Calculated properties

compound  space group  case  theory  remark  result
Cr1 Cs1 O7 P2  #14  -  r2SCAN+U  -  √⟨u²⟩ per Cartesian component for Cs at 298 K 0.120 angstrom; √⟨u²⟩ per Cartesian component for Cr at 298 K 0.063 angstrom; √⟨u²⟩ per Cartesian component for P at 298 K 0.067 angstrom; √⟨u²⟩ per Cartesian component for O at 298 K 0.096 angstrom
Cs2P3  Fmmm  electrons  HSE06 + SOC  -  peak thermoelectric power factor per relaxation time at 300 K 8.9 ×10¹⁰ W/(m K² s); peak thermoelectric power factor per relaxation time at 600 K 21 ×10¹⁰ W/(m K² s); peak thermoelectric power factor per relaxation time at 900 K 28 ×10¹⁰ W/(m K² s)
Cr2 Ir1 Ni1  #123  -  r2SCAN  -  logarithmic volume derivative of the magnetic moment 1.68; bulk modulus (K) 196 GPa
O6 Sr2 V1 Zr1  #14  -  r2SCAN+U  -  conduction-band effective mass 1.00 m_e
ordered HgSn0.5Si0.5As2  #82  -  LDA  -  average volume per atom 25.4 Å3/atom
In7 La1 S48 Sc24  #146  -  r2SCANh  -  calculated energy gap 2.37 eV
M'-DyTaO4  -  (010) surface, terminated by 2 O over Dy, from the bulk band edges  HSE06  4f levels left out  surface ionization energy 8.68 eV
As4 Ba3 Sn2  #14  -  r2SCAN+rVV10  -  K/G 1.66; compressional wave velocity 3.67 km s⁻¹; S-wave velocity VS 2.12 km s⁻¹; average elastic wave velocity vm 2.36 km s⁻¹; Debye temperature θD 219 K; lower limit of lattice thermal conductivity 0.43 W/m·K